Computed values

Compound  Symmetry  Case  Theory  Remark  Result
Na3PdIn2O6  C2/m  -  r2SCAN shifted to the HSE06 gap  -  long-wavelength refractive index 2.06; optical dielectric constant 4.23; n at 589 nm 2.20; long-wavelength Δn 0.184; birefringence Δn at 589 nm 0.257; E_onset (direct absorption, α = 1/μm) 2.16 eV
ordered In0.875Al0.125As  F-43m  -  the study of doping limits (r2SCAN+rVV10, against HSE06's band edges)  -  depth of the n-type pinning level below the bottom of the conduction band -0.97 eV; p-type doping limit above the VBM -0.44 eV; lesser of the p-type doping limit above EV and the n-type doping limit below EC -0.97 eV
monoclinic hafnium oxide  P21/c  Hf vacancy defect complexed with Hf-site Nb  PBE0  the host may rearrange around Nb_Hf–v_Hf(+1); Nb_Hf–v_Hf can rearrange into a lower defect; the host may rearrange around v_Hf(0)  complex binding energy ((Nb_Hf-v_Hf)⁺¹ from Nb_Hf⁺¹ + v_Hf⁰, energy released on pairing) 0.36 eV
α-GeTe  R3m  Ge on Te's site  DFT-HSE06  further charges may be stable  acceptor ionization energy (0/−1) 0.00 eV; trap depth Ec − Et (0/−1) 0.73 eV; trap level Et − Ev (−1/−2) 0.00 eV; trap depth Ec − Et (−1/−2) 0.73 eV
ZnIn5Te8  C2  -  r2SCAN+rVV10  -  B0 22 GPa
hexagonal Hf (10-11) on top of cubic VH2 (110), fit 3  -  -  r2SCAN+rVV10  -  ideal work of separation 3.46 J/m^2; shortest distance across the interface 2.00 Å; ΔΦ (Hf relative to VH2) 0.0540 eV
rock-salt zirconium carbide  Fm-3m  -  DFT-r2SCAN  -  maximum phonon energy 84 meV
BaZnF4  I41/a  -  DFT-r2SCAN  -  mean Bader charge on barium atoms 1.74 e; mean Bader charge on zinc atoms 1.47 e; mean Bader charge on fluorine atoms -0.80 e
Zr2NiPt  P21/m  -  DFT-r2SCAN  -  elastic shear modulus 47.5 GPa; modulus of elasticity 130 GPa; Poisson's coefficient ν 0.37; density 10.1 g/cc; bulk modulus (K) 161 GPa; universal elastic anisotropy index 2.2
Na2PtS2  Cmc21  -  DFT-r2SCAN  signs depend on the cell's orientation  e15 -0.06 C/m2; e24 -0.07 C/m2; e31 0.03 C/m2; e32 0.06 C/m2; e33 0.07 C/m2
Hg4MnTe5  I-4  -  DFT-HSE06  -  calculated VBM–CBM gap 0.69 eV
Au3TaSe2Te2  Cmm2  -  DFT-PBEsol  -  electron effective mass m* 0.23 m₀
ordered Ga0.5Al0.5Sb  I-42d  neutral Sb vacancy defect, under antimony-rich conditions  r2SCAN+rVV10  -  E_f 3.70 eV
Cs4PbGe3Sb4  Cm  -  PET-MAD-S 1.6+D3(BJ) (machine-learned potential)  -  heat of formation -0.36 eV atom⁻¹
L21 Co2FeSi  -  -  DFT-r2SCAN  -  pressure shift rate of the highest-frequency vibrational mode 3.0 cm-1/GPa; γi of the highest-frequency mode 2.06; minimum mode Grüneisen parameter for frequencies at or above 50 cm-1 1.76; elastic bulk modulus 227 GPa
NiScF5  C2/c  -  r2SCAN+U  without LO-TO splitting  highest-frequency Γ mode without LO–TO splitting 614 cm-1
Y3Cu2Ga  P-3m1  -  DFT-r2SCAN  -  mean atomic volume 21.6 Å^3/atom
Al3NP2  P3m1  biaxially strained by -3% in the (0001) plane  DFT-PBEsol  -  lowest optical-branch frequency at the BZ center (negative for an imaginary mode) 79.97 cm-1
Ca2Fe3IrSi4  P1  double counting: fixed, bands: r2scan, kelvin: 600  r2SCAN+DMFT at 600 K with a fixed double counting  -  share of the density of states projected onto magnetic ions at the poorer gap edge in dynamical mean-field theory (0 if there is no gap or a wide band sets it) 0.00 %
Rb3TlOs2O8  P-3m1  -  DFT-r2SCAN  -  occupation n_5d per Os atom 5.2; centre of gravity of the occupied Os 5d states with respect to the top of the valence band -5.99 eV; occupation n_2p per O atom 4.9; centre of gravity of the occupied O 2p states with respect to the top of the valence band -4.57 eV
Pd6Zn2Si  P-62m  -  DFT-r2SCAN  -  abs. cross section per particle volume (small sphere in water, 400–700 nm) 24 μm²/μm³; abs. cross section per particle volume (small sphere in water, 700–1350 nm) 4.9 μm²/μm³
ordered MgTe0.25Se0.75  I-42m  Mg-site Li  the study of a defect (r2SCAN+rVV10, against HSE06's band edges, with one trapped carrier's self-interaction removed)  -  E_f(defect) at EF = (EV + EC)/2 for the most favorable chemical potentials 0.69 eV
Sb3AsS6  -  S-site I (site 4 of 6) in a sheet, site fraction 1/18  TASK  -  calculated maximum gap around the Fermi energy 1.094 eV; calculated gap between the highest occupied and lowest unoccupied levels 0.000 eV
Y2Au3Sn2  R-3m  -  DFT-r2SCAN  -  interband ε2 at 3 eV 12; interband ε2 at 5 eV 6.9
BaInAsO  Pmc21  -  HSE06 with spin–orbit coupling  -  ratio of a-axis electrical conductivity to relaxation time at 600 K without doping 0.00021 ×10¹⁸ per Ω m s; ratio of a-axis electrical conductivity to relaxation time at 900 K without doping 0.013 ×10¹⁸ per Ω m s; conductivity-to-relaxation-time ratio (undoped, b direction, 600 K) 6.4e-05 ×10¹⁸ per Ω m s; conductivity-to-relaxation-time ratio (undoped, b direction, 900 K) 0.0036 ×10¹⁸ per Ω m s; σc/τ (undoped, 600 K) 0.00016 ×10¹⁸ per Ω m s; σc/τ (undoped, 900 K) 0.0094 ×10¹⁸ per Ω m s
LaZn4/Si (001) interface  -  -  DFT-r2SCAN  -  interfacial energy γ 0.53 J/m^2
TiFeNi2  P4/mmm  -  DFT-r2SCAN  -  product of resistivity and electron mean free path along the least favourable axis 17.4 ×10⁻¹⁶ Ω m²; spin polarization of the current -42 %
Mg6VO8  Fm-3m  -  DFT-HSE06  -  calculated VBM–CBM gap 2.76 eV
Sc7Co2S2  Imm2  -  DFT-r2SCAN  -  heat of formation -0.86 eV atom⁻¹
Hg2Mo5O16  P2/c  -  DFT-HSE06  -  calculated Eg (direct) 3.35 eV; calculated band gap including spin-orbit coupling 3.22 eV; calculated minimum direct band gap with spin-orbit coupling 3.35 eV
Pt13Ag3  Amm2  -  DFT-r2SCAN  -  occupation n_5d per Pt atom 9.0; occupied Pt 5d band center relative to the Fermi level -3.12 eV; occupation n_4d per Ag atom 9.8; occupied Ag 4d band center relative to the Fermi level -4.38 eV
GaSnS2  I4/mcm  -  DFT-r2SCAN  -  S-site Vzz 4.99 ×10²¹ V/m²; S quadrupolar asymmetry parameter ηQ 0.80; size of the S NMR quadrupolar coupling CQ 8.37 MHz; max. NQR freq. (S) 4.61 MHz